Calculated properties

AlGaAs₂ in Cc, no. 9 | PET-MAD-S 1.6 (machine-learned potential) | conventional cell volume 732.7 Å³ | number of formula units Z 8
HgBiAs in P3m1, no. 156 | r2SCAN+rVV10 | conventional cell volume 82.17 Å³ | number of atoms in the cell 3
CaPd₂Ge₂ in I4/mmm, no. 139 | PET-OMat-S (machine-learned potential) | volume of the unit cell 193.5 Å³ | number of formula units Z 2
SrCuGe in P6₃/mmc, no. 194 | DFT (r2SCAN) | cell volume V (Z = 2) 140.3 Å³
ThTe₂ in Pnma, no. 62 | DFT (r2SCAN) | volume of the unit cell (Z = 4) 440.6 Å³
La2Bi2O4SeS in Pm | hybrid DFT (HSE06) | volume of the unit cell 206.5 Å³ | number of formula units Z 1 | volume per atom 20.65 Å³
SrAu₂Al₂ in I4/mmm, no. 139 | r2SCAN+SOC | unit-cell volume 212.8 Å³ | number of atoms in the cell 10
LuNiIn₂ in Cmcm, no. 63 | AM05 | unit cell volume 311.1 Å³ | number of atoms in the cell 16
RbNiO₂ in Pna2₁, no. 33 | r2SCAN+U | conventional cell volume 259.4 Å³ | number of atoms in the cell 16
HfZrTa₂Si₂ in I4mm, no. 107 | DFT (LDA) | unit cell volume (12 atoms) 207.1 Å³
RbK₄AuP₂ in R3̄m, no. 166 | PET-MAD-S 1.6+D3(BJ) (machine-learned potential) | conventional cell volume (hexagonal axes) 707.1 Å³ | number of atoms in the cell 24 | volume per atom 29.46 Å³
CsLi3Hg2S4 in P3m1 | r2SCAN+rVV10 | unit cell volume 220.5 Å³ | number of formula units Z 1 | volume per atom 22.05 Å³